Computed values

Compound & Symmetry & Method & no & Refractive index nc (E ∥ c) \\
\hline
BaAlGeH & P3m1, trigonal & r2SCAN & 3.651 & 3.218 \\